| formula | symmetry | functional | result |
|---|---|---|---|
| CuY5S4 | No. 12 | DFT (r2SCAN) | interband ε2 (3 eV) 3.5; interband ε2 (5 eV) 4.7 |
| Ga2Au10Ca | No. 69 | DFT (r2SCAN) | interband ε2 (0.5 eV) 107; interband ε2 (0.75 eV) 79; interband ε2 (1 eV) 53; interband ε2 (1.25 eV) 34; interband ε2 (1.5 eV) 25; interband ε2 (2 eV) 15 |